* layered perovskite Ca₃Ti₂O₇, interstitial H atom (Hᵢ): DD-RSH-CAM (+/-) CTL above the VBM 4.64 eV, (+/-) CTL below the CBM 0.65 eV
* TiPtAu (#129): r2SCAN meta-GGA imaginary dielectric function ε2 (interband only) at 0.5 eV 11, imaginary dielectric function ε2 (interband only) at 0.75 eV 6.7, imaginary dielectric function ε2 (interband only) at 1 eV 10, imaginary dielectric function ε2 (interband only) at 1.25 eV 13, imaginary dielectric function ε2 (interband only) at 1.5 eV 17, imaginary dielectric function ε2 (interband only) at 2 eV 23